Calculations on Si₂₄S₇₆ glass with r2SCAN with HSE06's shift (remark: a learned potential made the glass; this method failed a lab check: Tauc gap, between like materials) yield a computed optical gap E_opt from Tauc extrapolation of 3.046 eV.
Calculations on HfY₃Rb₃Se₈ [R3̄m] with r2SCAN+rVV10 yield a mean Bader atomic volume of rubidium of 28.4 Å^3, a mean Bader atomic volume of yttrium of 15.2 Å^3, a mean Bader atomic volume of hafnium of 13.6 Å^3 and a mean Bader atomic volume of selenium of 38.0 Å^3.
With DFT-r2SCAN, we obtain for BaPtSn4 [Cmcm] a computed E_gap with SO coupling of 0.00 eV.
With DFT-r2SCAN, we obtain for RbNaTcO4 [I-4] an in-plane (ab) electron effective mass of 4.3 m_0 and an effective electron mass in the c direction of 4.3 m_0.